DFT results

Zn5S4Te (I-4m2) by TM (remark: doubtful: the cell isn't fully relaxed) => volume of the conventional unit cell 417.9 Å³, number of atoms in the cell 20
BrCl5Rb2Ti (I4mm) by SOGGA => volume of the conventional unit cell 495.4 Å³, number of formula units Z 2